DFT results

Formula & Space group & Functional & Result \\
\hline
Cd$_{2}$Pb$_{2}$SeTe$_{3}$ & P3m1 & r2SCAN & unit cell volume 312.2 Å³; number of atoms in the cell 8 \\
Ag$_{8}$TiSe$_{6}$ & Pmn2$_{1}$ & r2SCAN & conventional cell volume 675.0 Å³; number of formula units Z 2; volume per atom 22.50 Å³ \\
face-centered tetragonal indium & - & r2SCAN & unit-cell volume (2 atoms) 52.60 Å³ \\
NaYZnSe$_{3}$ & P2$_{1}$/m & r²SCAN+rVV10 & unit cell volume 307.8 Å³; number of atoms in the cell 12 \\
BaBiRuO$_{5}$ & C2/c & r2SCAN & cell volume V 469.8 Å³; number of atoms in the cell 32 \\
HgZn$_{2}$SSe$_{2}$ & Cm & r²SCAN+D3(BJ)-ATM & cell volume V 279.6 Å³; number of formula units Z 2; volume per atom 23.30 Å³ \\
La6Si2N & P21/c & r2SCAN & volume of the conventional unit cell (18 atoms) 529.6 Å³; volume per atom 29.42 Å³ \\
La$_{4}$Cu$_{3}$WO$_{12}$ & P6$_{3}$/mmc & r²SCAN+U & volume of the conventional unit cell 601.2 Å³; number of formula units Z 2 \\